Simulation summary

DFT-r2SCAN predicts that CrMnPSb (space group P3m1) (remark: another spin order may be lower) has a net moment of 5.45 μB/formula unit.

DFT-PBE predicts that AgRhS2 (space group R-3m) has a total spin moment of 0.00 μB/formula unit.

DFT-HSE06 gives PbThN (space group P4/nmm) a total spin moment per formula unit of 0.00 μB.

DFT-HSE06 gives cesium pentazolate (space group I4cm) a total magnetic moment per formula unit of 0.00 μB.

r²SCAN+U gives alpha-Fe2O3 (space group R-3c) a total spin moment of 0.00 μB per formula unit.

AM05+SOC gives UIr2Si2 (space group I4/mmm) a magnetic moment of 0.00 μB per formula unit.

r²SCAN+U+rVV10 gives GeW2O7 (space group P1) a magnetic moment of 0.00 μB/formula unit.

DFT-r2SCAN gives Sc2SnN (space group P63/mmc) a M_tot of 0.00 μB per formula unit.

rVV10 gives tetragonal triuranium silicide a net moment of 0.00 μB/formula unit.

DFT-r2SCAN gives MoAgZn6 (space group Fm-3m) a magnetic moment per formula unit of 0.00 μB.

r²SCAN+rVV10 gives Ca6Zn23 (space group Fm-3m) (remark: the magnetic order is undecided) a total magnetic moment of 0.76 μB per formula unit.

DFT-r2SCAN gives ZrCu5Sb (space group P4/nmm) a net moment of 0.00 μB/formula unit.

PBE+U gives SrB2MnO6 (space group R-3) (remark: other calculations of this phase find no net moment) a total magnetic moment per formula unit of 3.0 Bohr magnetons.

DFT-PBE predicts that TiCrFe2S4 (space group P2/m) (remark: another spin order may be lower) has a magnetic moment of 8.00 μB per formula unit.

DFT-r2SCAN predicts that Fe2RuSi (space group Pmmm) has a total magnetic moment per formula unit of 0.00 Bohr magnetons.

DFT-HSE06 predicts that RuNiCu (space group P4mm) (remark: doubtful: it relaxed to a cell whose proportions differ from the given one's by over 8%; another spin order may be lower) has a M_tot of 2.74 μB per formula unit.

DFT-r2SCAN gives Ca7Cu16ZnS16 (space group C2) a total magnetic moment of 0.00 μB/formula unit.

DFT-r2SCAN predicts that Cs3PdH5 (space group P4/mbm) has a total spin moment of 0.00 μB per formula unit.

r²SCAN+rVV10 gives NbSe2Cl2 (space group P-1) a total spin moment of 0.00 μB/formula unit.

HISS gives L12-ordered Ni3Co a magnetic moment of 4.15 μB/formula unit.

DFT-r2SCAN gives LaFeRhP2 (space group I-4m2) a total spin moment of 0.00 μB per formula unit.

DFT (LDA) predicts that PtNi3 (space group C2/c) (remark: another spin order may be lower) has a total spin moment per formula unit of 2.27 μB.

r²SCAN+U predicts that Cs3SrMn2F9 (space group P-3m1) has a total spin moment of 0.00 μB/formula unit.

r²SCAN+rVV10 gives In5Sn2Bi5 (space group C2/m) a total spin moment of 0.00 μB/formula unit.